crystal, space group, case, functional, remark, result
ZrSeS, P3m1, -, r2SCAN+rVV10, -, magnetic moment 0.00 μB per atom
tetragonal Cu2BeGeTe4, No. 82, mobile electrons, r2SCAN + SOC, "The undoped crystal's own electrons and holes change the coefficient by 10 μV/K or more up to 10¹⁹ per cm³ at 300 K, up to 10¹⁹ at 600 K and up to 10²⁰ at 900 K, and the second set's often at heavier doping and lower temperature too. Those values hang on the gap, and on giving electrons and holes the same relaxation time. r2SCAN usually makes a gap too narrow. HSE06 gives these bands a gap of 0.52 eV", Seebeck coefficient at 300 K (doping 1e+18 per cm³) -70 μV/K; Seebeck coefficient at 300 K (doping 1e+19 per cm³) -151 μV/K; Seebeck coefficient at 300 K (doping 1e+20 per cm³) -68 μV/K; Seebeck coefficient at 300 K (doping 1e+21 per cm³) -32 μV/K